Calculated properties

ReWTe₂ [Pm] by LDA -> magnetic moment 0.00 μB/formula unit
stannite Cu2MnSnS4 [I-42m] by r2SCAN (remark: other calculations of this phase find no net moment) -> magnetic moment 5.00 μB/formula unit
TiScS₃ [C2/m] by r2SCAN -> magnetic moment 0.00 μB/formula unit
Zr₂₆N₂₇ [Fm3̄m] by r2SCAN -> magnetic moment 0.00 μB/formula unit
Co₂Pd₄Si₃ [Amm2] by PBEsol (remark: another spin order may be lower) -> magnetic moment 0.73 μB/formula unit
YCo2H6 [P6/mmm] by r2SCAN -> magnetic moment 0.00 μB/formula unit
B2 FeCo [Pm3̄m] by PBEsol+SOC -> magnetic moment 4.48 μB/formula unit
Ti₂YO₅ [Pmn2₁] by r2SCAN+U -> magnetic moment 0.00 μB/formula unit
Pt₄Co₃WMo [Cm] by PBEsol+SOC (remark: another spin order may be lower) -> magnetic moment 2.73 μB/formula unit
YbNaP₂S₆ [P1̄] by RPBE -> magnetic moment 0.99 μB/formula unit
Ba2Ru3ZnP4 [P4/nmm] by r2SCAN+rVV10 -> magnetic moment 0.00 μB/formula unit
Ti₃ScB₅O [Cmcm] by r2SCAN -> magnetic moment 0.15 μB/formula unit
TiNbTaHfO₈ [Cmm2] by BLYP (remark: another spin order may be lower) -> magnetic moment 1.59 μB/formula unit
PtVS₂Se₂ [Pm] by HSE06+D3(BJ) (remark: another spin order may be lower) -> magnetic moment 1.17 μB/formula unit
MgS₂ [Pa3̄] by r2SCANh -> magnetic moment 0.00 μB/formula unit
RuSrO₃ [I4/mcm] by AM05 -> magnetic moment 1.53 μB/formula unit
TcCuAsO₇ [P1̄] by r2SCAN+U+rVV10 -> magnetic moment 0.00 μB/formula unit
WVNbTa [F4̄3m] by r2SCAN -> magnetic moment 0.00 μB/formula unit
MnInFeO4 [Imma] by PBE+U -> magnetic moment 0.00 μB/formula unit
Y2PtTe2 [Pnma] by r2SCAN+rVV10 -> magnetic moment 0.00 μB/formula unit
LuTl₂KF₆ [Fm3̄m] by HSE06 -> magnetic moment 0.00 μB/formula unit
TiFe₂O₄ [Imma] by r2SCAN+U -> magnetic moment 0.00 μB/formula unit
FeCaF₅ [C2/c] by r2SCAN+U -> magnetic moment 0.00 μB/formula unit
Nb₈AsSe [P2₁/m] by r2SCAN -> magnetic moment 0.00 μB/formula unit